First-principles data

compound & symmetry & theory & remark & energy of mixing from SrGeO2 and SrPbO2 in the Pmmn structure [meV/atom] \\
\hline
Sr2PbGeO4 & Pmm2 & DFT-HSE06 & doubtful: it includes the strain energy of another functional's geometry & -0.480 \\